arsenic(III) oxide (As₂O₃) [No. 4] by r2SCAN+rVV10 and r2SCAN => effective LO phonon energy ħω_LO 65 meV
ZnBeSe₂ [No. 8] by r²SCAN => effective LO phonon energy ħω_LO 42 meV